We ran r2SCAN on B4 La1 V1 in #191 and found that its DOS at EF is 0.20 per eV per atom. We ran r²SCAN+U on Mg1 Ni1 O7 P2 in #2 (at a temperature of 300 K) and found that its median mean free path of heat carriers is 33 nm, its median group velocity vg of the heat carriers is 3.7 km s⁻¹ and its median lifetime of heat-carrying phonons is 7.4 ps. When C3 Hf2 Ti1 in #164 is calculated with r2SCAN, the Bader volume averaged over Hf sites is 10.9 Å³, the Bader volume averaged over Ti sites is 8.2 Å³ and the Bader volume averaged over C sites is 13.5 Å³. We ran r2SCAN on a germanium-for-indium substitution (GeIn) in amorphous In₂O₃ (mean over sites, Fermi level at the valence band's top, against Ge and tetragonal In) (remark: the same calculation in HSE06 failed its lab check; a learned potential made the glass; only 1 of 6 sites gave a value) and found that its E_form for charge state 0 is 1.49 eV and its E_form for charge state -1 is 2.78 eV. We ran r2SCAN on Ir1 La1 N1 Si1 in #129 and found that its average volume per atom is 16.6 Å³ per atom. When Ca4 Sc1 Te5 in #139 is calculated with r²SCAN+rVV10, the maximum ρλ over the transport axes is 292 ×10⁻¹⁶ Ω m². When In3 Pd12 Zr1 in #123 is calculated with r2SCAN, the n(In 5p) per atom summed over filled states is 1.9 and the In 5p-band center vs. EF (occupied states) is -3.60 eV. We ran r2SCAN on Ga2 Pt4 Sc1 Zr1 in #187 and found that its reflectance at 450 nm is 48 %, its reflectance at 550 nm is 37 %, its reflectance at 633 nm is 45 % and its reflectance at 650 nm is 46 %.